## PdCuAsSe (space group P4/nmm)
MACE-MPA-0 (machine-learned potential) results
conventional cell volume: 184.0 Å³
number of atoms in the cell: 8